Calculated properties

crystal & symmetry & system & functional & remark & result \\
\hline
Mn$_{2}$Ga$_{2}$S$_{5}$ & P$\bar{3}$m1, trigonal & - & r2SCAN+rVV10 and PBEsol+U & - & high-frequency relative permittivity 6.78; ionic dielectric constant 5.14; refr. index 2.60; optical anisotropy Δn 0.087; reflectivity below the band gap 0.198; electronic polarisability 27.9 Å³ per formula unit \\
TlFeCl$_{3}$ & C2/c, monoclinic & - & r2SCAN+U+rVV10 shifted to the HSE06 gap & - & direct absorption onset at α = 1 μm⁻¹ 3.58 eV; calculated offset of the absorption onset above the band gap 0.03 eV; direct absorption onset at α = 10 μm⁻¹ 5.12 eV; optical absorption coefficient for vertical transitions at a wavelength of 589 nm 0.00 per μm; photovoltaic efficiency limit of a 0.5 μm film from direct optical transitions 0.4 % \\
SrIr$_{2}$In$_{9}$ & P6/mmm, hexagonal & - & r2SCAN meta-GGA & - & total DOS at the Fermi energy calculated with SOC 0.18 per eV per atom \\
Li$_{2}$C$_{2}$N$_{2}$SeS & P1, triclinic & P1 chemical order, 67% hetero-pairs & HSE06 hybrid DFT & - & calculated band gap 5.36 eV \\
Ba$_{2}$Y$_{3}$Si$_{2}$O$_{8}$F$_{5}$ & Pba2, orthorhombic & - & r2SCAN meta-GGA & - & frequency of the highest phonon mode 1016 cm^-1; highest zone-center longitudinal optical phonon frequency 1015 cm^-1; ⟨ω$_{ph}$⟩ 351 cm^-1; Debye temperature Θ$_{D}$ based on the mean phonon frequency ⟨ω⟩ 673 K; largest gap in the phonon spectrum 249 cm^-1; vibrational energy at 0 K 65.3 meV per atom \\
GeV$_{2}$O$_{6}$ & P$\bar{1}$, triclinic & - & r2SCAN+U & without LO-TO splitting & top zone-centre optical mode 843 cm^-1 \\
HfO2 & Pca21 & F on O's site next to Zr on Hf's site & r2SCAN meta-GGA & - & (0/+1) defect level above the top of the valence band 4.49 eV \\
Cs$_{3}$SnF$_{7}$ & P4/mbm, tetragonal & - & r2SCAN meta-GGA & - & hole effective mass in the ab plane 2.5 m₀ \\
MgAl$_{2}$O$_{4}$(111) (Fd$\bar{3}$m)/MoS$_{2}$(0001) (P6$_{3}$/mmc) heterostructure & - & - & r2SCAN+rVV10 with HSE06 band edges & - & VBM of MgAl$_{2}$O$_{4}$ relative to MoS$_{2}$ -0.33 eV; CBM of MgAl$_{2}$O$_{4}$ relative to MoS$_{2}$ 5.49 eV \\
La2CuZn2 & C2/m & - & r2SCAN meta-GGA & - & average atomic basin volume of lanthanum from Bader analysis 25.7 Å3; average atomic basin volume of copper from Bader analysis 19.5 Å3; average atomic basin volume of zinc from Bader analysis 22.5 Å3 \\
MgTlAsCl$_{6}$ & P312, trigonal & - & r2SCAN meta-GGA & - & lowest ω$_{opt}$(Γ) (< 0 if imaginary) 41.01 cm^-1 \\
Ta$_{2}$MnRu(110) & P4/mmm, tetragonal & t$_{film}$ = 8.7 Å & LDA (VWN) & doubtful: it includes the strain energy of another functional's geometry & E$_{surf}$ 2.83 J/m2 \\
Te$_{2}$SO$_{7}$ & Pmn2$_{1}$, orthorhombic & - & r2SCAN+rVV10 and r2SCAN & - & frequency of the most intense Raman mode 433 cm^-1; percent area of the most intense Raman band 13; absolute Raman efficiency of the dominant peak 320 ×10⁻⁹ per cm per sr; differential Raman cross section per unit volume summed over all lines 2400 ×10⁻⁹ per cm per sr; average electronic dielectric constant 4.10 \\
Pb$_{7}$Fe$_{7}$F$_{34}$ & P$\bar{1}$, triclinic & - & r2SCAN+U & - & μ$_{0M}$ 0.10 T \\
CaYPt$_{4}$In$_{2}$ & P$\bar{6}$m2, hexagonal & - & HSE06 hybrid DFT & - & calculated band gap 0.00 eV \\
InGaS$_{3}$ & P6$_{1}$, hexagonal & - & r2SCAN meta-GGA & - & In-projected ⟨ω$_{ph}$⟩ 118 cm^-1; Ga-projected ⟨ω$_{ph}$⟩ 182 cm^-1; S-projected ⟨ω$_{ph}$⟩ 251 cm^-1 \\
TiPd$_{4}$Al$_{5}$ & P4/mmm, tetragonal & at T = 600 K & r2SCAN meta-GGA & metallic, and in good metals electrons carry most of the heat; the lattice part leaves out scattering by electrons, so may be too high & lattice thermal conductivity κ$_{L}$ 1.8 W m-1 K-1; k$_{L}$ (no isotope scattering) 1.8 W m-1 K-1; κ$_{ph}$ with boundary scattering for 100 nm grains 1.5 W m-1 K-1; lattice thermal diffusivity α$_{L}$ 0.63 mm²/s; constant-volume volumetric heat capacity ρc_v 2.77 MJ/(m³ K); heat-capacity-weighted anharmonic linewidth-to-frequency ratio in percent 4.3 \\
CaEuCu2As2 & P-3m1 & - & r2SCAN meta-GGA & - & E$_{form}$ -0.96 eV/atom \\
In$_{4}$SiS$_{4}$ & Cc, monoclinic & conduction electrons & r2SCAN + SOC & The undoped crystal's own electrons and holes change the coefficient by 10 μV/K or more up to 10¹⁸ per cm³ at 900 K, and the second set's often at heavier doping and lower temperature too. Those values hang on the gap, and on giving electrons and holes the same relaxation time. r2SCAN usually makes a gap too narrow. HSE06 gives these bands a gap of 1.18 eV & thermopower S with 1e+18 carriers/cm³ at 900 K -400 μV K⁻¹; thermopower S with 1e+19 carriers/cm³ at 900 K -490 μV K⁻¹; thermopower S with 1e+20 carriers/cm³ at 900 K -298 μV K⁻¹; thermopower S with 1e+21 carriers/cm³ at 900 K -105 μV K⁻¹ \\
LaFeSiH & Pnma, orthorhombic & - & r2SCAN meta-GGA & - & net magnetization 0.00 μB/atom \\
Mg$_{x}$Pt$_{1-x}$S (x = 0.933) & Fm$\bar{3}$m, cubic & random mixed crystal & r2SCAN meta-GGA & - & alloy formation energy relative to the end members 31.0 meV per atom; interaction parameter Ω 0.995 eV per shared site; mass density 3.17 g/cm³; relative volume deviation from Vegard's law 1.4 % \\
Ti$_{2}$CoPd$_{2}$Si$_{4}$ & P$\bar{3}$m1, trigonal & uniaxial strain ∥ [11$\bar{2}$0]: -0.8% & HSE06 hybrid DFT & - & mean atomic volume 15.3 Å^3/atom \\
NiS & P63/m & - & r2SCAN meta-GGA & - & real dielectric function ε$_{1}$(633 nm) -7.2; imaginary permittivity ε″ at 633 nm 13 \\
fresnoite-type Rb$_{2}$V$_{3}$O$_{8}$ & - & - & r2SCAN+U & - & wavenumber shift per unit pressure of the highest-lying mode -1.7 cm-1/GPa; Grueneisen coefficient of the highest-lying vibrational mode -0.05; minimum of −∂ln ω$_{i}$/∂ln V over modes with ω$_{i}$ ≥ 50 cm-1 -0.2; B 31 GPa \\